Computed values

When (HF)4(NF3) in P1 is calculated with optB86b-vdW, the unit-cell volume is 140.9 Å³, the number of formula units Z is 1 and the volume per atom is 11.74 Å³.
We ran PET-MAD-S 1.6 (machine-learned potential) on BiCuO2 in Immm and found that its unit cell volume (16 atoms) is 260.7 Å³.
When In2MgSiTeSe3 in Cm is calculated with PET-OMat-S (machine-learned potential), the cell volume V (16 atoms) is 469.8 Å³.
When Tl3PbBr5 (trithallium lead pentabromide) in P212121 is calculated with r2SCAN+rVV10, the unit cell volume is 1161 Å³ and the number of atoms in the cell is 36.
We ran PBEsol on BiVF6 in Fm-3m and found that its unit cell volume is 588.0 Å³ and its number of atoms in the cell is 32.
When In3TlAuCs in P4/mmm is calculated with r2SCAN+rVV10, the volume of the conventional unit cell (Z = 4) is 721.9 Å³ and the volume per atom is 30.08 Å³.
When Mg4ZnO5 in R-3m is calculated with SevenNet-0 (machine-learned potential), the unit cell volume (hexagonal axes, 30 atoms) is 292.6 Å³.
When Co6TaTi in P4/mmm is calculated with EAM (force field), the unit cell volume is 99.88 Å³, the number of atoms in the cell is 8 and the volume per atom is 12.49 Å³.
When rock-salt YBi in Fm-3m is calculated with PBE, the cell volume (Z = 4) is 253.4 Å³.
When Zn2SSe in Cm is calculated with PBEsol, the cell volume is 498.3 Å³, the number of atoms in the cell is 24 and the volume per atom is 20.76 Å³.
We ran revPBE+D3 on monoclinic lanthanum dititanate and found that its unit-cell volume (44 atoms) is 557.9 Å³.
We ran r2SCAN on MnLiTe2 in I-42d and found that its unit cell volume (Z = 4) is 487.5 Å³.
We ran PBE on HfSc2SrGe2 in I4mm and found that its volume of the unit cell (12 atoms) is 287.1 Å³.
We ran PBEsol on Cu2AgPTe4 in Fmm2 and found that its unit cell volume is 841.9 Å³ and its number of formula units Z is 4.
When GaCd2AgO4 in I-42m is calculated with r2SCAN+rVV10, the cell volume (Z = 2) is 233.3 Å³.
We ran r2SCAN+SOC on Ni6CuNb in Cmmm and found that its cell volume is 182.3 Å³ and its number of atoms in the cell is 16.
We ran PET-MAD-S 1.6 (machine-learned potential) on AgHfY in P21/m and found that its volume of the conventional unit cell is 139.7 Å³, its number of formula units Z is 2 and its volume per atom is 23.28 Å³.
We ran GFN1-xTB (tight binding) on Ga4P3As in Amm2 and found that its unit-cell volume is 365.3 Å³ and its number of formula units Z is 2.
We ran r2SCAN+rVV10 on Hf4Te3 in I4/mmm and found that its cell volume (14 atoms) is 328.3 Å³.
We ran r2SCAN+rVV10 on InMg2CuS4 in Pmn21 and found that its volume of the conventional unit cell (Z = 2) is 348.0 Å³.
We ran optPBE-vdW on Ga6NP4As in P3m1 and found that its conventional cell volume (12 atoms) is 239.9 Å³.
We ran PBEsol on ScLiRb2Cl6 in Fm-3m and found that its volume of the conventional unit cell (Z = 4) is 998.8 Å³.
We ran HISS on Ir4Pd4Si3Ge in I4mm and found that its conventional cell volume is 359.9 Å³ and its number of atoms in the cell is 24.
When K2Li4Te3 in Pnma is calculated with r2SCAN, the volume of the unit cell (36 atoms) is 1004 Å³.
We ran r2SCAN on B3 beryllium selenide and found that its cell volume V is 137.6 Å³ and its number of atoms in the cell is 8.
We ran WC on TaWSeTe3 in Pm and found that its unit-cell volume is 292.3 Å³ and its number of formula units Z is 2.
When Mg3TeO6 in P21/c is calculated with r2SCAN, the unit cell volume (20 atoms) is 206.8 Å³.
When Al2Cr5Mo in P-4m2 is calculated with r2SCAN, the cell volume V is 99.41 Å³ and the number of atoms in the cell is 8.
We ran PBEsol on LiAlO2 (lithium aluminium oxide) in P41212 and found that its volume of the conventional unit cell (16 atoms) is 167.7 Å³ and its volume per atom is 10.48 Å³.
We ran SCAN+rVV10 on SnIn3 in P63/mmc and found that its cell volume V is 208.9 Å³, its number of atoms in the cell is 8 and its volume per atom is 26.11 Å³.
We ran MS-B86bl on cinnabar-type mercury monoxide and found that its unit cell volume (Z = 3) is 118.9 Å³.
We ran LDA on InGaAlAs3 in P3m1 and found that its volume of the conventional unit cell (Z = 1) is 144.0 Å³ and its volume per atom is 24.00 Å³.